DFT results

According to r2SCAN+rVV10, NaAg2PtBr8 in P2/m has an Ag-4d N(E_F) per eV per Ag atom of 0.62, a Pt-5d N(E_F) per eV per Pt atom of 0.071 and a Br-4p N(E_F) per eV per Br atom of 0.38. At the r2SCAN+rVV10 level, amorphous Ge8In5Se87 (remark: a learned potential made the glass) shows an ε_∞ of 7.84 and a static dielectric constant of 11.5. According to r2SCAN, monoclinic SbO2F in Cc (300 K) has a 50% quantile of the κ_L-weighted phonon frequency distribution of 76 cm⁻¹ and a 90% quantile of the κ_L-weighted phonon frequency distribution of 136 cm⁻¹. At the r2SCAN+rVV10 level, CrPTeS3 in C2/m shows a tellurium 5p band centre (filled states only, valence band top at zero) of -2.35 eV, an occupation n_3p per S atom of 4.5 and a sulfur 3p band centre (filled states only, valence band top at zero) of -3.09 eV. At the SevenNet-l3i5 (machine-learned potential) level, Ti4Mn3Pd in P4/mmm shows a G_VRH of 44.36 GPa, an aggregate Young's modulus Y (VRH) of 120.8 GPa, an elastic tensor component C11 of 205.4 GPa, an elastic tensor component C12 of 127.0 GPa, an elastic tensor component C13 of 108.5 GPa and an elastic tensor component C33 of 214.0 GPa. According to HSE06 with r2SCAN's spin-orbit shift, a phosphorene/TiNBr heterobilayer (remark: unreliable, as it has next to no gap) has a calculated bandgap of TiNBr of 1.597 eV and a calculated bandgap of phosphorene of 1.554 eV. According to LAK, tetragonal KAg2PO4 in I-42m has a reciprocal of the direction-averaged inverse hole effective mass of 1.153 m0. According to HSE06, La-site Zr in double perovskite La2ZnPtO6 has a (+1/0) CTL above the VBM of 2.47 eV, a (+1/0) CTL below the CBM of 0.88 eV, a (0/-1) CTL above the VBM of 2.47 eV and a (0/-1) CTL below the CBM of 0.87 eV. At the r2SCAN with spin–orbit coupling level, K4TlBr5 in Immm shows a SOC-induced valence-band spin splitting of 0.00 meV, an α (VB spin splitting) of 0.00 eV Å, a conduction-band spin splitting of 0.00 meV and a k-linear conduction-band spin-splitting coefficient of 0.00 eV Å. According to r2SCAN+U, α-ferrous sulfate has a net magnetization of 0.00 Bohr magnetons per atom. At the r2SCAN+rVV10 shifted to the HSE06 gap level, cubic Fr2AgAlCl6 in Fm-3m shows a long-wavelength refractive index of 1.82, an electronic part of the relative permittivity (ε_el) of 3.32, a 589 nm refractive index of 1.85, an Abbe coefficient of 40, a direct absorption onset at α = 1 μm⁻¹ of 4.42 eV and a calculated absorption edge offset above E_g of 0.68 eV. According to r2SCAN, MgZnIn2F6 in Fm-3m has a 11 component of the elastic stiffness tensor in Voigt notation of 121 GPa, a 12 component of the elastic stiffness tensor in Voigt notation of 61.8 GPa and a 44 component of the elastic stiffness tensor in Voigt notation of 36.2 GPa.